First-principles data

compound; symmetry; theory; result
Rh₄Fe₃Cr₂; C2/m, monoclinic; r²SCAN; "E_hull 149 meV/atom; E_coh 4.79 eV per atom; electronic density of states at the Fermi level N(EF) 0.79 per eV per atom; bare electronic specific heat coefficient γ 16.74 mJ/(mol K²); density 9.43 g/cm^3"
Co7Ni3; Amm2; r²SCAN; "E_hull 22 meV/atom; E_coh 4.70 eV per atom; electronic density of states at the Fermi level N(EF) 0.74 per eV per atom; bare electronic specific heat coefficient γ 17.5 mJ/(mol K²); density 9.15 g/cm^3"
RuCaSr₂O₆; Fm3̄m, cubic; r²SCAN; "E_hull 48 meV/atom; E_coh 5.26 eV per atom; electronic density of states at the Fermi level N(EF) 0.40 per eV per atom; bare electronic specific heat coefficient γ 9.4 mJ/(mol K²); density 4.98 g/cm^3"
Co₃MnGe₂; P3̄m1, trigonal; r²SCAN; "E_hull 52 meV/atom; E_coh 4.36 eV per atom; electronic density of states at the Fermi level N(EF) 0.30 per eV per atom; bare electronic specific heat coefficient γ 4.32 mJ/(mol K²); density 8.89 g/cm^3"
CoFe₃; P2/m, monoclinic; r²SCAN; "E_hull 29 meV/atom; E_coh 4.78 eV per atom; electronic density of states at the Fermi level N(EF) 0.33 per eV per atom; bare electronic specific heat coefficient γ 3.08 mJ/(mol K²); density 8.20 g/cm^3"
NpNiRbS₃; P2₁/m, monoclinic; r²SCAN+rVV10; "E_hull 12 meV/atom; E_coh 4.76 eV per atom; electronic density of states at the Fermi level N(EF) 0.23 per eV per atom; bare electronic specific heat coefficient γ 3.30 mJ/(mol K²); density 5.14 g/cm^3; energy of formation including the spin-orbit interaction -1.437 eV per atom"
Zn₂Rh₇Ca₃; R3̄m, rhombohedral; r²SCAN; "E_hull 11 meV/atom; E_coh 4.39 eV per atom; electronic density of states at the Fermi level N(EF) 0.70 per eV per atom; bare electronic specific heat coefficient γ 19.8 mJ/(mol K²); density 7.86 g/cm^3"
Mn₆VGe; P4/mmm, tetragonal; r²SCAN; "E_hull 36 meV/atom; E_coh 3.60 eV per atom; electronic density of states at the Fermi level N(EF) 0.72 per eV per atom; bare electronic specific heat coefficient γ 13.52 mJ/(mol K²); density 6.53 g/cm^3"
Mo₁₄WNb; P4/mmm, tetragonal; r²SCAN; "E_hull 1 meV/atom; E_coh 5.85 eV per atom; electronic density of states at the Fermi level N(EF) 0.45 per eV per atom; bare electronic specific heat coefficient γ 17.1 mJ/(mol K²); density 10.65 g/cm^3; energy of formation including the spin-orbit interaction -0.024 eV per atom"
Cr₅Se₈; C2/m, monoclinic; r²SCAN; "E_hull 4 meV/atom; E_coh 3.69 eV per atom; electronic density of states at the Fermi level N(EF) 0.29 per eV per atom; bare electronic specific heat coefficient γ 8.7 mJ/(mol K²); density 5.56 g/cm^3"
InNi₉Ge₂; P4/mmm, tetragonal; r²SCAN; "E_hull 29 meV/atom; E_coh 4.51 eV per atom; electronic density of states at the Fermi level N(EF) 0.69 per eV per atom; bare electronic specific heat coefficient γ 19.6 mJ/(mol K²); density 9.44 g/cm^3"
In₄CuPd₂; R3̄m, rhombohedral; r²SCAN; "E_hull 111 meV/atom; E_coh 3.41 eV per atom; electronic density of states at the Fermi level N(EF) 0.40 per eV per atom; bare electronic specific heat coefficient γ 6.65 mJ/(mol K²); density 8.44 g/cm^3"
Ni₅Si; C2/m, monoclinic; r²SCAN; "E_hull 38 meV/atom; E_coh 4.91 eV per atom; electronic density of states at the Fermi level N(EF) 0.86 per eV per atom; bare electronic specific heat coefficient γ 12.18 mJ/(mol K²); density 8.52 g/cm^3"
GaCu₂Pt₄; P1, triclinic; r²SCAN; "E_hull 76 meV/atom; E_coh 5.06 eV per atom; electronic density of states at the Fermi level N(EF) 0.40 per eV per atom; bare electronic specific heat coefficient γ 6.65 mJ/(mol K²); density 16.34 g/cm^3; energy of formation including the spin-orbit interaction -0.275 eV per atom"
Sc₂YAs; Cmcm, orthorhombic; r²SCAN; "E_hull 53 meV/atom; E_coh 4.62 eV per atom; electronic density of states at the Fermi level N(EF) 0.76 per eV per atom; bare electronic specific heat coefficient γ 7.20 mJ/(mol K²); density 4.50 g/cm^3"
Pd₂Ir₃La; P6/mmm, hexagonal; r²SCAN; "E_hull 56 meV/atom; E_coh 6.02 eV per atom; electronic density of states at the Fermi level N(EF) 0.77 per eV per atom; bare electronic specific heat coefficient γ 10.92 mJ/(mol K²); density 14.4 g/cm^3; energy of formation including the spin-orbit interaction -0.451 eV per atom"
Pd₂RhSrB; P4/mmm, tetragonal; r²SCAN; "E_hull 93 meV/atom; E_coh 4.83 eV per atom; electronic density of states at the Fermi level N(EF) 0.20 per eV per atom; bare electronic specific heat coefficient γ 2.40 mJ/(mol K²); density 8.62 g/cm^3"
ZnAuPd₆; P4/mmm, tetragonal; r²SCAN; "E_hull 8 meV/atom; E_coh 3.89 eV per atom; electronic density of states at the Fermi level N(EF) 1.03 per eV per atom; bare electronic specific heat coefficient γ 19.36 mJ/(mol K²); density 12.46 g/cm^3; energy of formation including the spin-orbit interaction -0.206 eV per atom"
Pd2PtGe4; C2/m; r²SCAN; "E_hull 66 meV/atom; E_coh 4.52 eV per atom; electronic density of states at the Fermi level N(EF) 0.34 per eV per atom; bare electronic specific heat coefficient γ 5.60 mJ/(mol K²); density 9.67 g/cm^3; energy of formation including the spin-orbit interaction -0.310 eV per atom"
Sn₂AlLa₅; I4/mcm, tetragonal; r²SCAN; "E_hull 58 meV/atom; E_coh 4.34 eV per atom; electronic density of states at the Fermi level N(EF) 0.73 per eV per atom; bare electronic specific heat coefficient γ 13.84 mJ/(mol K²); density 6.11 g/cm^3; energy of formation including the spin-orbit interaction -0.619 eV per atom"
Al₃Ti₂Sc; Imma, orthorhombic; r²SCAN; "E_hull 25 meV/atom; E_coh 4.46 eV per atom; electronic density of states at the Fermi level N(EF) 0.58 per eV per atom; bare electronic specific heat coefficient γ 8.22 mJ/(mol K²); density 3.57 g/cm^3"
BaRh3Si2; P6/mmm; r²SCAN; "E_hull 20 meV/atom; E_coh 5.47 eV per atom; electronic density of states at the Fermi level N(EF) 0.25 per eV per atom; bare electronic specific heat coefficient γ 3.54 mJ/(mol K²); density 8.01 g/cm^3"
IrRh₂Ni₄Co; P2/m, monoclinic; r²SCAN; "E_hull 52 meV/atom; E_coh 5.13 eV per atom; electronic density of states at the Fermi level N(EF) 0.95 per eV per atom; bare electronic specific heat coefficient γ 17.84 mJ/(mol K²); density 11.85 g/cm^3; energy of formation including the spin-orbit interaction 0.032 eV per atom"
SnTiS₃; P2₁/m, monoclinic; r²SCAN+rVV10; "E_hull 85 meV/atom; E_coh 4.56 eV per atom; electronic density of states at the Fermi level N(EF) 0.19 per eV per atom; bare electronic specific heat coefficient γ 2.25 mJ/(mol K²); density 4.07 g/cm^3; energy of formation including the spin-orbit interaction -1.029 eV per atom"